Computed values

We ran SOGGA11 on a neutral interstitial fluorine atom (F_i) in Fe1 O6 Ra1 Te1 [P312] (27-atom host supercell) and found that its total magnetization of the cell is 7 μ_B and its maximum atom-resolved spin moment is 1.876 μ_B.
We ran r2SCAN+rVV10 on amorphous 65.3Al2O3-26.4SiO2-8.3TiO2 (mol%) (remark: a learned potential made the glass; this method failed its lab check; its conductivities tend to be low) and found that its AF thermal conductivity at 300 K is 1.36 W/(m·K) and its thermal diffusivity (300 K) is 0.574 mm²/s.
When Br2 I4 Ir1 Li1 Rb2 [C2/m] is calculated with DFT (LDA), the hole effective mass (harmonic mean over directions) is 1.839 m0.
When As6 Ga1 Li1 Si5 [P31m] is calculated with DFT (r2SCAN), the mass density is 3.70 g/cm³, the ΔE vs. competing phases is 40 meV per atom and the cohesive energy (E_coh) is 3.67 eV/atom.
When ZrTiCuAu [P4mm] is calculated with DFT (r2SCAN), the magnitude of the Ti quadrupole coupling constant is 12.6 MHz, the maximum titanium nuclear quadrupole resonance (NQR) frequency is 2.70 MHz, the main component Vzz of the EFG tensor at Cu is -1.60 ×10²¹ V/m², the asymmetry parameter of the electric field gradient at Cu is 0.00, the magnitude of the Cu quadrupole coupling constant is 8.51 MHz and the maximum copper nuclear quadrupole resonance (NQR) frequency is 4.26 MHz.
When a neutral palladium-on-zinc antisite (Pd_Zn) (8-fold site) in intermetallic HfPdZn4 [P4/mmm] (24-atom host supercell) is calculated with DFT (r2SCAN), the mean radial shift ⟨Δr⟩ of the defect's first neighbours (negative if inward) is 0.045 angstrom and the maximum host-atom displacement is 0.140 angstrom.
When the (0001) surface of Ir2Si3 [P63/mmc] is calculated with DFT (r2SCAN), the surface energy σ is 1.45 J/m2.
When vanadium chromium silicide (V3Cr3Si2) [R32] is calculated with DFT (r2SCAN), the plasma frequency ωp is 2.99 eV, the root-mean-square Fermi velocity is 3.10 ×10⁵ m/s, the ρ0 × λ is 17.3 ×10⁻¹⁶ Ω m², the lowest plasma frequency ωp is 2.97 eV, the ωp,max is 3.02 eV and the ρλ product along the best axis is 17.0 ×10⁻¹⁶ Ω m².
We ran DFT (r2SCAN) on fluorite ZrO2 and found that its ΔEf is -3.70 eV/atom. In experiments on ZrO2 (monoclinic, P21/c), the formation enthalpy is -1101 kJ/mol.
When the (100) facet of B1 HfN is calculated with DFT (r2SCAN), the WF is 2.11 eV. When HfN (Fm-3m) is measured, the work function is 3.7 eV.
When lanthanum copper oxide (La8Cu7O19) [C2/c] is calculated with r2SCAN+U, the net magnetization is 0.00 μB per atom.
We ran hybrid DFT (HSE06) on Ag2SnF6 [P42/mnm] and found that its calculated Eg (direct) is 3.31 eV, its calculated Eg (with SOC) is 3.17 eV and its calculated lowest direct energy gap with spin–orbit effects is 3.23 eV.
We ran r2SCAN+rVV10 on lead indium chloride (PbIn6Cl8) [R-3] and found that its Cl 3p electron count per atom (filled states) is 5.4 and its band center ε_3p − E_VBM of occupied Cl states is -2.81 eV.
When a film of I4/mmm In(001) on R-3 BaSnF6(10-10) is calculated with r2SCAN+rVV10 with HSE06 band edges (remark: this method failed a lab check: a barrier's change between two metals on one substrate), the ΦBn is 0.52 eV and the ΦBp is 7.23 eV.
When In2 Si1 Te6 [C2/c] is calculated with r2SCAN+rVV10, the stiffness coefficient c44 is 13.2 GPa, the stiffness coefficient c55 is 14.3 GPa, the stiffness coefficient c66 is 14.0 GPa, the stiffness coefficient c15 is 10.1 GPa, the stiffness coefficient c25 is 3.0 GPa and the stiffness coefficient c35 is 8.4 GPa.
We ran r2SCAN+U on barium zirconium molybdenum oxide (Ba3Zr2MoO9) [C2/m] and found that its Ba root mean square displacement (1D RMSD) at 298 K is 0.081 angstrom, its Zr root mean square displacement (1D RMSD) at 298 K is 0.055 angstrom, its Mo root mean square displacement (1D RMSD) at 298 K is 0.052 angstrom and its O root mean square displacement (1D RMSD) at 298 K is 0.091 angstrom.